Computed values

Hf$_{4}$C$_{2}$O in C2/m, #12; r²SCAN; volume of the conventional unit cell 194.3 Å³; number of formula units Z 2
MnCrSeS in Cm, #8; r²SCAN+rVV10; volume of the conventional unit cell (8 atoms) 145.8 Å³; volume per atom 18.23 Å³